DFT results

rhombohedral ordered Mg$_{0.5}$Zn$_{0.5}$Se (space group R3m) | PBEsol | unit cell volume (hexagonal axes, 12 atoms): 290.4 Å³
Cu9Sb3BTe12 (space group R3) | r²SCAN | unit-cell volume (hexagonal axes): 2026 Å³ | number of formula units Z: 3 | volume per atom: 27.02 Å³
orthorhombic Pd$_{3}$As (space group Pnma) | r²SCAN | unit cell volume: 251.4 Å³ | number of formula units Z: 4
orthorhombic ordered Mg$_{0.25}$Zn$_{0.75}$O (space group Amm2) | rigid-ion Morse (force field) | volume of the unit cell: 196.1 Å³ | number of atoms in the cell: 16 | volume per atom: 12.26 Å³
tetragonal Li$_{9}$Hg (space group P4/mmm) | r²SCAN | volume of the conventional unit cell (Z = 1): 199.6 Å³
monoclinic Sc$_{6}$AsP$_{2}$S$_{3}$ (space group C2/m) | PBEsol | cell volume V: 429.6 Å³ | number of formula units Z: 2
Ba2MgAl2O6 (space group R-3m) | r²SCAN | unit cell volume (hexagonal axes, 33 atoms): 485.6 Å³
Sc3In3Sb2S4 (space group P-1) | PET-OMat-S (machine-learned potential) | volume of the conventional unit cell (Z = 1): 298.9 Å³ | volume per atom: 24.91 Å³
trigonal GeSi$_{5}$C$_{5}$Sn (space group P3m1) | PBEsol | unit cell volume: 151.3 Å³ | number of formula units Z: 1 | volume per atom: 12.61 Å³
tetragonal Fe$_{4}$CoPt$_{3}$ (space group P4/mmm) | HSE06 | cell volume: 109.4 Å³ | number of atoms in the cell: 8
hexagonal Li$_{2}$SrFe$_{2}$ (space group P6$_{3}$/mmc) | PBE | unit cell volume: 575.4 Å³ | number of atoms in the cell: 30 | volume per atom: 19.18 Å³
gallium mononitride (GaN) | r²SCAN | volume of the unit cell (4 atoms): 45.48 Å³